Computed values

r2SCAN meta-GGA run on orthorhombic RhZrP [Pnma] finished: specific heat (300 K) = 0.307 J/(g K), electronic specific heat Cel = 0.3 J/(mol K)
r2SCAN meta-GGA run on AuSn4 finished: relative formation volume = -0.192 %, formation enthalpy = -34.60 kJ/mol, signed distance to the convex hull of competing phases (negative if stable) = 15.0 kJ/mol, Young modulus = 40.3 GPa, K = 61 GPa, modulus of rigidity (G) = 14 GPa
PBEsol+DMFT run on tetragonal NiLa2P2 [I4/mmm] finished: electronic specific heat coefficient = 4.365 mJ/(mol K²)
r2SCAN+rVV10 run on a-Sn0.36In0.28Zn0.18Zr0.18O1.68 (remark: a learned potential made the glass) finished: phonon contribution to the entropy at 300 K = 2.50 k_B per atom, zero point energy EZP = 64.5 meV/atom